DFT results

[r²SCAN+rVV10] Y₅GeBi₄ in I4/m, No. 87: Y 4d orbital occupancy per atom = 1.9, Ge 4s orbital occupancy per atom = 1.4, Ge 4s-band center vs. E_F (occupied states) = -7.45 eV, Ge 4p orbital occupancy per atom = 3.3, Ge 4p-band center vs. E_F (occupied states) = -1.03 eV, Bi 6s orbital occupancy per atom = 1.6
[r²SCAN+rVV10] Sb2Se in Cmm2: Sb 5s orbital occupancy per atom = 1.8, Sb 5s-band center vs. E_F (occupied states) = -9.32 eV, Sb 5p orbital occupancy per atom = 3.0, Sb 5p-band center vs. E_F (occupied states) = -3.77 eV, Se 4p orbital occupancy per atom = 4.4, Se 4p-band center vs. E_F (occupied states) = -3.32 eV
[r2SCAN] Cu₂PbO₂ in C2/c, No. 15: O 2p orbital occupancy per atom = 5.1, VBM-referenced center of mass of the occupied O 2p partial DOS = -4.42 eV
[r2SCAN] AlAuBaGe₂ in I4mm, No. 107: Ge 4s orbital occupancy per atom = 1.6, Ge 4s-band center vs. E_F (occupied states) = -8.14 eV, Ge 4p orbital occupancy per atom = 3.0, Ge 4p-band center vs. E_F (occupied states) = -2.88 eV
[r²SCAN+rVV10] Ni5SiTe2 in I4/mmm: Ni 3d orbital occupancy per atom = 8.9, Ni 3d-band center vs. E_F (occupied states) = -2.35 eV, Si 3p orbital occupancy per atom = 3.1, Si 3p-band center vs. E_F (occupied states) = -5.21 eV, Te 5s orbital occupancy per atom = 1.9, Te 5s-band center vs. E_F (occupied states) = -12.06 eV
[r2SCAN] Zn₃NiBa₂Ge₄ in P4̄m2, No. 115: Ge 4s orbital occupancy per atom = 1.7, Ge 4s-band center vs. E_F (occupied states) = -8.28 eV, Ge 4p orbital occupancy per atom = 3.6, Ge 4p-band center vs. E_F (occupied states) = -2.57 eV
[r2SCAN] InPdIrZr in F4̄3m, No. 216: In 5s orbital occupancy per atom = 1.1, In 5s-band center vs. E_F (occupied states) = -6.79 eV, In 5p orbital occupancy per atom = 2.3, In 5p-band center vs. E_F (occupied states) = -3.67 eV
[r2SCAN] Bi2CrO6 in P42/mnm: O 2p orbital occupancy per atom = 4.9, O 2p-band center vs. E_F (occupied states) = -3.82 eV
[r2SCAN] RuTiBaP₂ in I4̄m2, No. 119: Ba 5p orbital occupancy per atom = 6.0, Ba 5p-band center vs. E_F (occupied states) = -13.82 eV, Ti 3d orbital occupancy per atom = 2.9, Ti 3d-band center vs. E_F (occupied states) = -2.27 eV, Ru 4d orbital occupancy per atom = 7.4, Ru 4d-band center vs. E_F (occupied states) = -2.67 eV
[r2SCAN] GaVNbC in P3̄m1, No. 164: Nb 4d orbital occupancy per atom = 4.1, Nb 4d-band center vs. E_F (occupied states) = -3.40 eV, V 3d orbital occupancy per atom = 3.9, V 3d-band center vs. E_F (occupied states) = -2.54 eV, Ga 4s orbital occupancy per atom = 1.1, Ga 4s-band center vs. E_F (occupied states) = -6.48 eV
[r2SCAN] rhombohedral EuOF: Eu 5d orbital occupancy per atom = 1.1, VBM-referenced center of mass of the occupied Eu 5d partial DOS = -3.18 eV, Eu 4f orbital occupancy per atom = 6.2, VBM-referenced center of mass of the occupied Eu 4f partial DOS = -1.04 eV, O 2p orbital occupancy per atom = 4.8, VBM-referenced center of mass of the occupied O 2p partial DOS = -1.86 eV
[r²SCAN+rVV10] TaBiF₈ in P2₁/m, No. 11: Bi 6s orbital occupancy per atom = 1.9, VBM-referenced center of mass of the occupied Bi 6s partial DOS = -6.73 eV, Bi 6p orbital occupancy per atom = 0.9, VBM-referenced center of mass of the occupied Bi 6p partial DOS = -3.74 eV, Ta 5d orbital occupancy per atom = 2.0, VBM-referenced center of mass of the occupied Ta 5d partial DOS = -4.54 eV
[r2SCAN] AgTaTi₂ in P4/mmm, No. 123: Ti 3d orbital occupancy per atom = 2.9, Ti 3d-band center vs. E_F (occupied states) = -1.44 eV, Ta 5d orbital occupancy per atom = 4.1, Ta 5d-band center vs. E_F (occupied states) = -2.11 eV, Ag 4d orbital occupancy per atom = 9.7, Ag 4d-band center vs. E_F (occupied states) = -5.42 eV
[r2SCAN] Sc2Nb2C3 in C2/m: Sc 3d orbital occupancy per atom = 1.8, Nb 4d orbital occupancy per atom = 3.9, C 2p orbital occupancy per atom = 3.3, C 2p-band center vs. E_F (occupied states) = -3.16 eV
[r²SCAN+rVV10] Y4AlSe2 in Cmcm: Y 4d orbital occupancy per atom = 2.1, Y 4d-band center vs. E_F (occupied states) = -2.30 eV, Al 3p orbital occupancy per atom = 2.5, Al 3p-band center vs. E_F (occupied states) = -1.47 eV, Se 4p orbital occupancy per atom = 4.5, Se 4p-band center vs. E_F (occupied states) = -4.92 eV
[r2SCAN] Bi₂Ga₂Au₃ in C2/m, No. 12: Bi 6s orbital occupancy per atom = 1.9, Bi 6s-band center vs. E_F (occupied states) = -10.99 eV, Bi 6p orbital occupancy per atom = 3.1, Bi 6p-band center vs. E_F (occupied states) = -2.94 eV